Calculations on Sc2Ta4Sn3C3 (space group C2/c) with r2SCAN meta-GGA yield a resistivity times mean free path along worst axis of 35.0 ×10⁻¹⁶ Ω m².

With r2SCAN meta-GGA, we obtain for LaAgAl6 (space group P4/mmm) a resistivity times mean free path along worst axis of 34.4 ×10⁻¹⁶ Ω m².

With r2SCAN meta-GGA, we obtain for La2Zn2Sn (space group Cmmm) a resistivity times mean free path along worst axis of 20.6 ×10⁻¹⁶ Ω m².

Calculations on Ca3Ni4Ge2 (space group C2/m) with r2SCAN meta-GGA yield a resistivity times mean free path along worst axis of 80.7 ×10⁻¹⁶ Ω m².

Calculations on SrHfZr2N4 (space group R3m) with r2SCAN meta-GGA yield a resistivity times mean free path along worst axis of 26.7 ×10⁻¹⁶ Ω m².

With r2SCAN meta-GGA, we obtain for Y3AuN (space group Cmcm) a resistivity times mean free path along worst axis of 128 ×10⁻¹⁶ Ω m² and a spin polarisation of current of 9 %.

With r2SCAN meta-GGA, we obtain for Ca2IrAu3Ga4 (space group P-4m2) a resistivity times mean free path along worst axis of 36.1 ×10⁻¹⁶ Ω m².

Calculations on Ca4Zn3Si (space group Pmm2) with r2SCAN meta-GGA yield a resistivity times mean free path along worst axis of 71.0 ×10⁻¹⁶ Ω m².

Calculations on Rb2LaF6 (space group P-62m) with r2SCAN meta-GGA yield a resistivity times mean free path along worst axis of 116 ×10⁻¹⁶ Ω m² and a spin polarisation of current of -100 %.

With r2SCAN meta-GGA, we obtain for MgTi4Se8 (space group R-3m) a resistivity times mean free path along worst axis of 173 ×10⁻¹⁶ Ω m² and a spin polarisation of current of 62 %.

With r²SCAN+rVV10, we obtain for NaAg2OsCl8 (space group P2/m) a resistivity times mean free path along worst axis of 418 ×10⁻¹⁶ Ω m².

Calculations on RhPt6Ga (space group Fmmm) with r2SCAN meta-GGA yield a resistivity times mean free path along worst axis of 9.74 ×10⁻¹⁶ Ω m² and a spin polarisation of current of 4 %.

Calculations on LaPd4As2 (space group Cmmm) with r2SCAN meta-GGA yield a resistivity times mean free path along worst axis of 16.6 ×10⁻¹⁶ Ω m².

With r2SCAN meta-GGA, we obtain for Ti4PdSi (space group P4/mcc) a resistivity times mean free path along worst axis of 32.6 ×10⁻¹⁶ Ω m².

With r2SCAN meta-GGA, we obtain for Al11S16 (space group P-4m2) a resistivity times mean free path along worst axis of 67.4 ×10⁻¹⁶ Ω m².

Calculations on Hf4VIn3 (space group P4/mmm) with r2SCAN meta-GGA yield a resistivity times mean free path along worst axis of 36.8 ×10⁻¹⁶ Ω m².

With r2SCAN meta-GGA, we obtain for Sc5Ir2In4 (space group Pbam) a resistivity times mean free path along worst axis of 33.9 ×10⁻¹⁶ Ω m².

With r2SCAN meta-GGA, we obtain for Sc2Mn3RhSi4 (space group P-4m2) a resistivity times mean free path along worst axis of 30.9 ×10⁻¹⁶ Ω m² and a spin polarisation of current of -53 %.

With r2SCAN meta-GGA, we obtain for MgPt7Ge2Bi2 (space group I4/mmm) a resistivity times mean free path along worst axis of 32.4 ×10⁻¹⁶ Ω m².

With r2SCAN meta-GGA, we obtain for YIrAl (space group Pbcm) a resistivity times mean free path along worst axis of 43.1 ×10⁻¹⁶ Ω m².

With r2SCAN meta-GGA, we obtain for Ti5FeSb3 (space group P63/mcm) a resistivity times mean free path along worst axis of 32.2 ×10⁻¹⁶ Ω m² and a spin polarisation of current of 21 %.

With r²SCAN+rVV10, we obtain for La4BiSb2 (space group I-42d) a resistivity times mean free path along worst axis of 37.9 ×10⁻¹⁶ Ω m² and a spin polarisation of current of 2 %.

With r2SCAN meta-GGA, we obtain for Fe4Co5 (space group I4/mmm) a resistivity times mean free path along worst axis of 10.2 ×10⁻¹⁶ Ω m² and a spin polarisation of current of 74 %.

Calculations on Mg3Ag4Zn2 (space group C2/m) with r2SCAN meta-GGA yield a resistivity times mean free path along worst axis of 12.3 ×10⁻¹⁶ Ω m².